Computed values

hexagonal magnesium boronitride was studied in r²SCAN+rVV10, where its magnetic moment per formula unit equals 0.00 μB.
La2 N1 (space group No. 166) was studied in DFT (r2SCAN), where its magnetic moment per formula unit equals 0.77 μB.
Within DFT (r2SCAN), Ti9Ge (space group Amm2) is found to have a magnetic moment per formula unit of 0.00 μB.
Within DFT (r2SCAN), Gd1 P2 Ru2 (space group No. 139) is found to have a magnetic moment per formula unit of 0.00 μB.
Within r²SCAN+rVV10, titanium(IV) oxide (TiO₂) (space group No. 59) is found to have a magnetic moment per formula unit of 0.00 μB.
Within hybrid DFT (HSE06), O27 Sn1 Zn26 (space group No. 216) is found to have a magnetic moment per formula unit of 0.00 μB.
Within r²SCAN+U, titanium(III) orthophosphate (TiPO₄) (space group No. 15) is found to have a magnetic moment per formula unit of 1.00 μB.
Mn3 Sn1 (space group No. 194) was studied in DFT (LDA) (remark: other calculations of this phase find no net moment), where its magnetic moment per formula unit equals 4.26 μB.
Within r²SCAN+rVV10, B10 Ba5 Ge1 O30 Ti4 (space group No. 148) is found to have a magnetic moment per formula unit of 0.00 μB.
Within DFT (r2SCAN), As1 Mn3 (space group No. 63) is found to have a magnetic moment per formula unit of 0.00 μB.
Within DFT (r2SCAN), Hf1 Lu2 O5 (space group No. 15) is found to have a magnetic moment per formula unit of 0.00 μB.
Ge7 O32 Ru1 Sr16 (space group No. 1) was studied in r²SCANh, where its magnetic moment per formula unit equals 0.00 μB.
Within WC, Ba1 Cu1 F4 (space group No. 127) (remark: another spin order may be lower) is found to have a magnetic moment per formula unit of 1.00 μB.
Cu3V2O8 (space group P-1) was studied in hybrid DFT (HSE06) (remark: the magnetic order is undecided), where its magnetic moment per formula unit equals 0.00 μB.
Fe1 Mn1 Na1 O5 (space group No. 36) was studied in DFT (r2SCAN), where its magnetic moment per formula unit equals 0.00 μB.
Cd2 La1 P3 Zn1 (space group No. 63) was studied in DFT-PBEsol, where its magnetic moment per formula unit equals 0.00 μB.
cadmium tellurite (CdTeO₃) (space group No. 62) was studied in DFT-PBE, where its magnetic moment per formula unit equals 0.00 μB.
Within DFT (r2SCAN), Li2 O4 Sb2 Th3 (space group No. 166) is found to have a magnetic moment per formula unit of 0.00 μB.
Within DFT (r2SCAN), Bi2 Mg6 N1 P1 (space group No. 225) is found to have a magnetic moment per formula unit of 0.00 μB.
Within hybrid DFT (HSE06), O4 Pb2 Zr1 (space group No. 135) is found to have a magnetic moment per formula unit of 0.00 μB.
Within DFT (r2SCAN), rock-salt columbium carbide is found to have a magnetic moment per formula unit of 0.00 μB.
Within DFT-PBE, magnesium wolframate (MgWO₄) (space group No. 186) is found to have a magnetic moment per formula unit of 0.00 μB.
Sc2TiO5 (space group Cmc21) was studied in hybrid DFT (HSE06), where its magnetic moment per formula unit equals 0.00 μB.
Within r²SCAN+rVV10, As1 Ba4 In8 P7 (space group No. 156) is found to have a magnetic moment per formula unit of 0.00 μB.
Within DFT (r2SCAN), As2 Ce1 Li1 Zn1 (space group No. 156) is found to have a magnetic moment per formula unit of 0.00 μB.
Within hybrid DFT (HSE06), In3 O7 Ta1 (space group No. 20) is found to have a magnetic moment per formula unit of 0.00 μB.
Within r²SCAN+U+rVV10, Cl6 Cu1 Fe1 (space group No. 146) is found to have a magnetic moment per formula unit of 0.00 μB.
Within r²SCAN+rVV10, CsIn3Pb (space group Cmcm) is found to have a magnetic moment per formula unit of 0.00 μB.
O1 Pb1 Ti3 (space group No. 221) was studied in r²SCAN+rVV10 (remark: another spin order may be lower), where its magnetic moment per formula unit equals 3.91 μB.
Within DFT-PBEsol, Fe5NiGa2 (space group I4/mmm) (remark: another spin order may be lower) is found to have a magnetic moment per formula unit of 11.66 μB.
O9 P2 Sr2 V1 (space group No. 9) was studied in r²SCAN+U (remark: the magnetic order is undecided), where its magnetic moment per formula unit equals 1.00 μB.
Within DFT (r2SCAN), TbMoO4Cl (space group C2/m) (remark: 4f moments left out) is found to have a magnetic moment per formula unit of 0.00 μB.